Within DFT (r2SCAN), Na5CaTaP4 (Cc) is found to have an average Na Bader charge of 0.82 e, an average Ca Bader charge of 1.44 e, an average Ta Bader charge of 1.49 e and an average P Bader charge of -1.76 e.
Within hybrid DFT (HSE06), the (120) surface of PtSnS (Pca21) (ending in Pt over Sn2S2, from the bulk band edges) is found to have a surface IP of 5.43 eV.
Within hybrid DFT (HSE06), At1 Br1 Cd1 (P2_1/m) is found to have a calculated min. direct gap of 2.45 eV, a calculated band gap with SOC of 1.65 eV and a calculated E_g^dir (with SOC) of 1.80 eV.
As4 Cu1 Ir3 La2 (P-4m2) was studied in DFT (r2SCAN), where its CIELAB lightness L* equals 67, its CIELAB red-green coordinate a* equals 5, its CIE b* equals -3 and its colour coordinate C* (CIELAB) equals 6.
Within DFT (r2SCAN), Ba4 Ga1 O8 Sb1 (Cmmm) is found to have an rms displacement u_rms of Ba along [100] at T = 298 K of 0.084 Å, a r.m.s. amplitude of vibration of barium parallel to the b axis at 298 K of 0.073 Å, a square root of the c-axis mean-square displacement (MSD) of Ba at 298 K of 0.083 Å, an rms displacement u_rms of Ga along [100] at T = 298 K of 0.083 Å, a r.m.s. amplitude of vibration of gallium parallel to the b axis at 298 K of 0.065 Å and a square root of the c-axis mean-square displacement (MSD) of Ga at 298 K of 0.082 Å.
Within DFT (r2SCAN), Fe5Pt (Cmmm) is found to have a local magnetic moment on Pt of 0.60 μ_B.
Within DFT (r2SCAN), Ba3 O9 Pa1 Zr2 (P-3m1) is found to have a local magnetic moment on Pa of 0.69 μ_B.
Within DFT-PBEsol, Fe3 Ga1 (Immm) ([010] axis strained uniaxially by -1%) (remark: without LO-TO splitting) is found to have a maximum zone-center phonon frequency (no LO-TO splitting) of 301 1/cm.
Within DFT (r2SCAN), Al1 Ga1 In1 Sc1 (Pmmm) is found to have a length of lattice vector a of 4.172 Å, a unit cell dimension b of 4.212 Å, a c of 4.283 Å, a ρ_calc of 5.659 g/cm3 and a mean nearest-neighbour distance of 2.964 Å.
Within DFT (r2SCAN), Ac1 Ba1 Fe2 O5 (P4/mmm) is found to have an elastic shear modulus of 70 GPa and a Young's modulus of 180 GPa.
Within r2SCAN with HSE06 band edges, the point defect V_Ba in barium zinc fluoride (BaZnF4) (Cmc2_1) (Δμ at the growth limit of lowest defect ΔH_f) (remark: further charges may be stable) is found to have a ΔE_f(q = -1) with the Fermi energy at the VBM of 3.47 eV and a ΔE_f(q = -2) with the Fermi energy at the VBM of 5.71 eV.
Within r2SCAN+rVV10 with HSE06 band edges, lithium niobite (0001) deposited on strontium sulfide (100) is found to have a valence band step from SrS to LiNbO2 of 2.13 eV and a conduction band step from SrS to LiNbO2 of 1.07 eV.